Computed values

C4H8Br2CuN2O4 [C2/c]; r2SCAN+rVV10; net magnetic moment 0.00 μB/atom
Y3Co2Si3 (yttrium cobalt silicide) [Cmcm]; r2SCAN; field gradient Vzz (Co) -5.04 ×10²¹ V/m²; field gradient's asymmetry (Co) 0.95; quadrupole coupling size (Co) 51.1 MHz; highest NQR line (Co) 9.89 MHz
CsPo [P63/mmc]; HSEsol; calculated band gap 0.00 eV
Mg2VN3 [Cmc21], O on N's site, site 8b at 0.15 0.18 0.58; HSE06 (remark: further charges may be stable); transition level above valence band (+1/0) 1.97 eV; transition level below conduction band (+1/0) 1.09 eV
PaReN3 (protactinium rhenium nitride) [Pnma]; r2SCAN; bulk modulus 282 GPa
copper(I) tetrabromoaluminate [P-42c], T = 300 K; r2SCAN+rVV10; lattice thermal conductivity (a) 0.63 W/(m K); lattice thermal conductivity (b) 0.63 W/(m K); lattice thermal conductivity (c) 0.95 W/(m K)
Tl3AmSe3 (thallium americium selenide) [P21/m]; r2SCAN+rVV10; states at the Fermi level per eV per atom of its element (Tl 6s) 0.007; states at the Fermi level per eV per atom of its element (Tl 6p) 0.028; states at the Fermi level per eV per atom of its element (Am 6d) 0.049; states at the Fermi level per eV per atom of its element (Am 5f) 1.85; states at the Fermi level per eV per atom of its element (Se 4p) 0.21
Y4SbAsSe2 [P2/m]; r2SCAN+rVV10; elastic constant (C46) 23.7 GPa
NbP2Se7 [Pbam]; r2SCAN+rVV10; formation energy -0.36 eV/atom
GaCu2BS4 [I-4], N substituting for S (NS); DD-RSH-CAM (remark: further charges may be stable); transition level above valence band (0/-1) 1.14 eV; transition level below conduction band (0/-1) 2.40 eV
MoLi2NaO3F3 [R3]; PBEsol; calculated band gap 4.09 eV
Ru6ZnSi (ruthenium zinc silicide) [P4/mmm], using the Fe6ZnSi cell parameters; PBEsol+SOC; density of states within about 0.2 eV of the Fermi level 1.043 states/eV per atom